ordered Sr₀.₈Ca₀.₂S in I4/mmm, holes by HSE06+SOC → S (900 K, doping 1e+18 cm⁻³) 711 μV K⁻¹, S (900 K, doping 1e+19 cm⁻³) 513 μV K⁻¹, S (900 K, doping 1e+20 cm⁻³) 319 μV K⁻¹, S (900 K, doping 1e+21 cm⁻³) 152 μV K⁻¹
Sr₂Ca₃Au₄ in P2₁/c by r2SCAN meta-GGA → average volume of strontium atoms by Bader partitioning 21.5 Å³, average volume of calcium atoms by Bader partitioning 15.1 Å³, average volume of gold atoms by Bader partitioning 40.7 Å³
Ca3Ni3Ga in Cmcm by r2SCAN meta-GGA → lightness (L*) 78, a* value 2, color parameter b* 1, CIELAB chroma 2
Ba₃CaFe₂S₉ in P3m1 by rMS-RPBEl (remark: not the ground state; doubtful: it includes the strain energy of another functional's geometry) → enthalpy of formation -0.94 eV atom⁻¹
Cs₃LiTi₇O₁₆ in P1, aluminum substitutional on titanium, site 1a at 0.2 0.1 0.62 by r2SCAN with HSE06 band edges → (−/0) defect level above the top of the valence band 1.05 eV, (−/0) defect level below the bottom of the conduction band 3.51 eV
SrAgIn2Sn in I4mm by SevenNet-0 (machine-learned potential) → minimum optical phonon frequency ω_min at the Γ point (imaginary modes negative) 34.28 cm⁻¹
CsRbLi₄Br₆ in C2/m by PBEsol+D3(BJ) → enthalpy of formation -1.96 eV atom⁻¹
amorphous P9Te65Se26 by r2SCAN+rVV10 (remark: a learned potential made the glass) → density 5.195 g/cc, Young's modulus 18.164 GPa, average coordination number 2.243, mean bond length 2.657 angstrom, formation energy E_f 0.100 eV atom⁻¹
Sr₂Y₂Bi₂P in I4/mmm by r2SCAN+rVV10 → volume 33.6 Å³/atom
La2Rh6SnB in R-3m by r2SCAN meta-GGA → bare Drude plasma energy 3.16 eV, smallest principal Drude plasma energy ħω_p 2.60 eV, lowest bulk plasmon energy 12.14 eV, plasmonic figure of merit −ε′/ε″ at 633 nm 0.38, solar absorptance αs (opaque) 40 %, daylight transmittance of a 10 nm film 27 %
Bi₂Ge₂O₇ in Fd3̄m, +1.2% uniaxial strain along [001] by PET-OMAD-S+D3(BJ) (machine-learned potential) → strain energy per atom 1.126 meV per atom, σ (uniaxial, tension positive) 2.554 GPa
Pm-3m CsPbCl3(100) on Fm-3m NaCl(100) by r2SCAN+rVV10 with HSE06 band edges → VBO (CsPbCl₃ relative to NaCl) 2.72 eV, CBO (CsPbCl₃ relative to NaCl) -2.41 eV
manganese metasilicate (MnSiO₃) in C2/c, (110) slab, O termination above Mn by r2SCAN+U → surface energy γ 0.84 J m⁻²
gamma-TeO2 in P212121, +1.5% shear strain between [010] and [001] by r2SCAN meta-GGA → average nearest-neighbor distance ⟨dNN⟩ 1.875 angstrom, shortest O–neighbor distance in the first coordination shell 1.857 angstrom, d_max from O to its first coordination shell 2.079 angstrom
BaNbO2N in P4mm, holes by r2SCAN+SOC → maximum PF/τ at room temperature 69 ×10¹⁰ W/(m K² s), maximum PF/τ at 600 K 120 ×10¹⁰ W/(m K² s), maximum PF/τ at 900 K 150 ×10¹⁰ W/(m K² s)
C12H8Cl3NO2S in P-1 by r2SCAN+rVV10 → C 2p electron count per atom (filled states) 2.8, C 2p-band center vs. VBM (occupied states) -4.47 eV, H 1s electron count per atom (filled states) 0.7, H 1s-band center vs. VBM (occupied states) -5.66 eV, O 2p electron count per atom (filled states) 4.8, O 2p-band center vs. VBM (occupied states) -3.18 eV
Mg₆PdCd₂ in P6̄2m by r2SCAN meta-GGA → electric field gradient (EFG) Vzz at palladium nuclei 0.59 ×10²¹ V/m², Pd quadrupolar asymmetry parameter ηQ 0.00, Pd quadrupolar coupling magnitude 9.41 MHz, highest-frequency Pd NQR line 2.82 MHz, electric field gradient (EFG) Vzz at cadmium nuclei 6.47 ×10²¹ V/m², Cd quadrupolar asymmetry parameter ηQ 0.00
Au₅Zn in P4/mmm by r2SCAN meta-GGA → ρλ figure of merit along the worst transport axis 10.5 ×10⁻¹⁶ Ω m²
Pr2Zr2O5S2 in I4/mmm, at 10 GPa by r2SCAN meta-GGA → largest atomic spin magnetic moment 1.858 μB
β-RuP4 in P-1, (22-1) surface, ending in 2 P over Ru3P8 by r2SCAN meta-GGA → vertical relaxation of surface phosphorus (negative towards the centre of the slab) 0.02 angstrom
Ce₆PSe₃S₂ in C2/m by r2SCAN meta-GGA → band center ε_4p − EF of occupied Se states -4.31 eV, S 3p electron count per atom (filled states) 4.5, band center ε_3p − EF of occupied S states -4.75 eV
LaMn4Si2 in Cmmm by r2SCAN meta-GGA → La 5d electron count per atom (filled states) 2.4, band center ε_5d − EF of occupied La states -2.57 eV, La 4f electron count per atom (filled states) 0.2, band center ε_4f − EF of occupied La states -2.00 eV, Mn 3d electron count per atom (filled states) 5.5, band center ε_3d − EF of occupied Mn states -3.39 eV
Ag₂CdSiSe₃S in Cm by r2SCAN+rVV10 → Ag RMS displacement per axis at 0 K 0.061 angstrom, Cd RMS displacement per axis at 0 K 0.050 angstrom, Si RMS displacement per axis at 0 K 0.050 angstrom, Se RMS displacement per axis at 0 K 0.048 angstrom, S RMS displacement per axis at 0 K 0.055 angstrom
Na₂LiFeH₆ in Fm3̄m by PET-OMat-S (machine-learned potential) → incompressibility 40 GPa
Au₂CdGeS₄ in Pmn2₁ by r2SCAN meta-GGA (remark: doubtful) → 589 nm extinction coefficient 0.247
minrecordite (CaZn(CO₃)₂), at 600 K by r2SCAN meta-GGA → phonon frequency below which 50% of the heat is carried for a grain size of 100 nm 85 cm⁻¹, phonon frequency below which 90% of the heat is carried for a grain size of 100 nm 231 cm⁻¹
Ni₂RuIrAl₄ in R3̄m by r2SCAN meta-GGA → R at λ = 450 nm 40 %, R at λ = 550 nm 48 %, R at λ = 633 nm 51 %, R at λ = 650 nm 51 %
CoPd₇ in Fm3̄m by DFT (PBEsol) → λep (minority spin) 0.54, minority-spin transport electron-phonon coupling constant 0.60
Fr₂TlF₃ in Cmcm by r2SCAN meta-GGA → electron density-of-states effective mass 0.64 m0, NC (300 K) 1.3e+19 cm⁻³, energy offset of the second conduction band from the first 1.05 eV, hole effective mass mp* 0.85 m0, hole DOS mass mdh 1.0 m0, effective valence band density of states (300 K) 2.7e+19 cm⁻³
Sc₂FeAg in P4/mmm by r2SCAN meta-GGA → density 5.81 g/cc
Fe₂RhAu in P4/mmm, gallium substitutional on gold, 1 in 8 by r2SCAN meta-GGA → DOS within ~0.4 eV of EF 0.623 states/eV per atom, electron spin polarization in an energy window around EF -59.79 %, total spin magnetic moment of the cell 56.84 μB, largest atomic spin magnetic moment 3.266 μB
Ag4Cd4Ga3AlTe6Se6 in P2 by r2SCAN meta-GGA → density 5.63 g/cc, E_hull (compound itself excluded from the hull) 23 meV per atom, atomisation energy per atom 2.89 eV atom⁻¹